Calculated properties

Calculations on trigonal SrMoF6 (space group P312, no. 149) with DFT-LDA yield an E_f of -3.23 eV atom⁻¹. With r2SCAN+rVV10, we obtain for amorphous Al2O3–K2O–SiO2–SrO (44.6 mol% Al2O3, 20.7 mol% K2O, 26.4 mol% SiO2, 8.3 mol% SrO) (remark: a learned potential made the glass) a phonon heat capacity C_v(500 K) in the harmonic approximation of 0.895 J g⁻¹ K⁻¹ and a phonon heat capacity C_v(600 K) in the harmonic approximation of 0.938 J g⁻¹ K⁻¹. Calculations on tetragonal AuPd2Sn (space group I-4m2, no. 119) with HSE06 hybrid DFT (remark: doubtful: it includes the strain energy of another functional's geometry) yield an E_f of -0.46 eV atom⁻¹. Calculations on cubic GaAlSn (space group F-43m, no. 216) with r2SCAN meta-GGA yield an ε′(633 nm) of -37 and an ε″(633 nm) of 12.